First-principles data

Crystal & Symmetry & System & Functional & Remark & Result \\
\hline
InBiS3 & Ama2 & - & r2SCAN+rVV10 & - & average Bader charge of Bi 1.33 e; average Bader charge of In 1.36 e; average Bader charge of S -0.90 e \\
ordered Ni4Sn0.5Ge0.5 & C2/m & - & DFT-r2SCAN & - & lowest ω_opt(Γ) (< 0 if imaginary) 87.52 cm⁻¹ \\
Fe15Mn & Pm-3m & - & DFT-r2SCAN & - & mean atomic volume 12 Å³ per atom \\
V2KSbO8 & C2/m & - & r2SCAN shifted to the HSE06 gap & - & n(589 nm) nearly ⊥ bc 1.84; real part of the refractive index for E ∥ b at 589 nm 1.86; n(589 nm) at 9° from c 1.96 \\
Ga3Pd4Sr2Sb & P-4m2 & - & DFT-r2SCAN & - & unscreened Drude plasma frequency ħω_p 4.33 eV; smallest eigenvalue of the unscreened plasma frequency tensor 2.74 eV; lowest plasmon energy 12.27 eV; plasmonic FOM (−Re ε/Im ε) at 633 nm 1.1; opaque-surface solar absorptance α_sol 32 %; luminous transmittance T_lum for a 10 nm thin film 39 % \\
FeRb2F5 & Pnma & - & r2SCAN+U & - & Rb a-axis RMS displacement at 298 K 0.135 Å; square root of the b-axis mean-square displacement of Rb at 298 K 0.123 Å; square root of the c-axis mean-square displacement (MSD) of Rb at 298 K 0.132 Å; Fe a-axis RMS displacement at 298 K 0.097 Å; square root of the b-axis mean-square displacement of Fe at 298 K 0.090 Å; square root of the c-axis mean-square displacement (MSD) of Fe at 298 K 0.095 Å \\
K5Tl(CO3)Se3 & P-1 & - & DFT-r2SCAN & - & hole mass along an axis tilted 23° from [1−10] 1.9 m_e; hole mass along an axis tilted 18° from [110] 6.1 m_e; hole effective mass mh* at 17° from the (001) normal 15 m_e \\
Al2B3O8H & Pnma & - & DFT-HSE06 & - & calculated bandgap energy 7.3 eV \\
Ti2ZnMgO6 & R3 & - & DFT-r2SCAN & - & C11 345 GPa; C12 160 GPa; C13 102 GPa; C33 277 GPa; C44 64.4 GPa; C14 18.0 GPa \\
CrZnLa3S7 & P6_3 & - & DFT-HSE06 & - & calculated bandgap energy 2.0 eV \\
V4Si2C & Pbam & - & DFT-r2SCAN & - & C11 410 GPa; C12 134 GPa; C13 151 GPa; C22 376 GPa; C23 121 GPa; C33 290 GPa \\
antimonene/In2Se3-oct vdW heterojunction & - & - & r2SCAN+rVV10 & unreliable, as it has next to no gap & E_bind 13.6 meV/Å²; van der Waals gap 3.52 Å; interface dipole barrier -0.600 eV \\
AlGa2NP2 & I-4m2 & - & MS-PBEl & doubtful: the cell isn't fully relaxed & mean atomic volume 17 Å³ per atom \\
Pt4Si (113) & P4/nmm & - & DFT-r2SCAN & - & surface energy σ 1.6 J/m2 \\
CdBeTe2 & Pna21 & at 300 K & r2SCAN+rVV10 & - & lattice thermal conductivity 5.8 W m⁻¹ K⁻¹; isotopically pure lattice thermal conductivity 5.9 W m⁻¹ K⁻¹; lattice contribution to the thermal conductivity with 100 nm grains 2.4 W m⁻¹ K⁻¹; lattice thermal diffusivity (D_lat) 4.3 mm²/s; ρc_v 1.36 MJ/(m³ K); Cv-weighted anharmonic phonon linewidth as % of frequency 0.80 \\
NiGeIrO6 & P-31c & - & DFT-HSE06 & - & calculated bandgap energy 1.4 eV \\
Cu4Ge & Imma & - & DFT-r2SCAN & - & unscreened Drude plasma frequency ħω_p 6.53 eV; smallest eigenvalue of the unscreened plasma frequency tensor 6.07 eV; lowest plasmon energy 15.76 eV; plasmonic FOM (−Re ε/Im ε) at 633 nm 0.80; opaque-surface solar absorptance α_sol 29 %; luminous transmittance T_lum for a 10 nm thin film 28 % \\
TiNi2Ru & P4/mmm & - & DFT-r2SCAN & - & g(EF) 0.66 per eV per atom \\
KAgClF & P63mc & - & r2SCAN+rVV10 & - & mean atomic volume 22 Å³ per atom \\
LiMoO6P & P2_1/c & - & DFT-HSE06 & - & calculated direct band gap 4.40 eV; calculated energy gap including spin-orbit interaction 4.32 eV \\
Ag2SiTe3 & Cc & holes & r2SCAN + spin-orbit coupling & The undoped crystal's own electrons and holes change the coefficient by 10 μV/K or more up to 10¹⁸ per cm³ at 600 K and up to 10¹⁹ at 900 K, and the second set's often at heavier doping and lower temperature too. Those values hang on the gap, and on giving electrons and holes the same relaxation time. r2SCAN usually makes a gap too narrow. HSE06 gives these bands a gap of 0.94 eV & maximum power factor per unit relaxation time (PF/τ) at 300 K 8.4 ×10¹⁰ W/(m K² s); maximum power factor per unit relaxation time (PF/τ) at 600 K 21 ×10¹⁰ W/(m K² s); maximum power factor per unit relaxation time (PF/τ) at 900 K 30 ×10¹⁰ W/(m K² s) \\
SnCoFeTa & F-43m & - & DFT-r2SCAN & - & mean atomic volume 14 Å³ per atom \\
GaPd4Sc & C2/m & - & DFT-r2SCAN & - & dNN(Pd–Ga) 2.63 Å; dNN(Sc–Pd) 2.69 Å \\
CuPrSrSe2S & Cmcm & - & DFT-r2SCAN & - & E_form -1.8 eV per atom \\
Sc2GeSe4 & Fd-3m & - & HSE06 + spin-orbit coupling & - & intrinsic σ/τ at 600 K 0.00030 ×10¹⁸ per Ω m s; intrinsic σ/τ at 900 K 0.024 ×10¹⁸ per Ω m s \\
AgLaO2 & R-3m & - & DFT-r2SCAN & - & m*_DOS (electrons) 0.82 m_e; NC (300 K) 1.9e+19 cm⁻³; energy separation to the next conduction band 1.93 eV; effective hole mass 3.7 m_e; mdh* 18 m_e; valence-band effective DOS at 300 K 1.9e+21 cm⁻³ \\
Si & Cm & - & DFT-r2SCAN & - & E_form 0.1 eV per atom \\
CuHf6P2 & P-62m & - & DFT-r2SCAN & - & average Bader charge of Hf 0.97 e; average Bader charge of Cu -1.85 e; average Bader charge of P -1.99 e \\
FeBON & P4/nmm & - & DFT-r2SCAN & - & partial DOS of Fe 3d states at EF per eV and Fe atom 0.25; partial DOS of B 2p states at EF per eV and B atom 0.047; partial DOS of O 2p states at EF per eV and O atom 0.002; partial DOS of N 2p states at EF per eV and N atom 0.006 \\
Ca4Sr2TeSe5 & C2 & - & DFT-r2SCAN & - & calculated bandgap energy 2.4 eV \\
CeNi6Zn6 & Immm & (011) surface, no spin & DFT-r2SCAN & - & electron work function 4.5 eV \\
wurtz-stannite HgCu2SiSe4 & - & Mg substitutional on Cu (Mg_Cu), in the growth that favours it most & r2SCAN with HSE06 band edges & further charges may be stable & formation energy in the +1 charge state with the Fermi level at the valence band maximum -0.08 eV; formation energy in the 0 charge state with the Fermi level at the valence band maximum 0.95 eV \\